We ran r2SCAN+U on the (010) surface of MnSnO3 [Pnma] and found that its γ_surf is 1.3 J m-2.
When a (121)-oriented surface of Ge1 Mn2 S4 [No. 62] (outermost layer S, subsurface 2 S) is calculated with r2SCAN, the γ_surf is 0.5 J m-2.
We ran r2SCAN on a (110)-oriented surface of Al1 Cu2 Sr2 [No. 71] and found that its γ_surf is 0.6 J m-2.
When a (001)-oriented surface of barium calcium carbonate (BaCa(CO3)2) [No. 11] is calculated with r2SCAN, the γ_surf is 0.6 J m-2.
We ran TM on a (311)-oriented surface of L12 FePd3 [No. 221] (6.9-Å-thick slab) (remark: doubtful: it includes the strain energy of another functional's geometry) and found that its γ_surf is 2.3 J m-2.
Experiment gives ZnSe (F-43m) a surface energy of 0.6 J/m² ((110) face, fracture energy, fracture experiments). We ran PET-OMat-S+D3(BJ) (machine-learned potential) on a (001)-oriented surface of zinc(II) selenide (ZnSe) [No. 136] (12.0-Å-thick slab) and found that its γ_surf is 0.5 J m-2.
When a (110)-oriented surface of Mg3 O7 Sn2 [No. 36] is calculated with r2SCAN, the γ_surf is 1.7 J m-2.
When a (201)-oriented surface of Cu1 Sc1 Se2 [No. 12] is calculated with r2SCAN+rVV10, the γ_surf is 0.5 J m-2.
When a (201)-oriented surface of Br1 C1 N3 Tb2 [No. 65] is calculated with r2SCAN, the γ_surf is 0.7 J m-2.
We ran MACE-MPA-0 (machine-learned potential) on a (10-10)-oriented surface of Co5 Mo1 [No. 189] (3.8-Å-thick slab) and found that its γ_surf is 2.7 J m-2.
We ran r2SCAN on a (0001)-oriented surface of As1 Na1 O6 Te1 [No. 163] (remark: may be polar) and found that its γ_surf is 1.0 J m-2.
When a (12-32)-oriented surface of Ba1 Ca6 O17 P4 [No. 166] is calculated with r2SCAN (remark: perhaps lowered by a distortion), the γ_surf is 0.9 J m-2.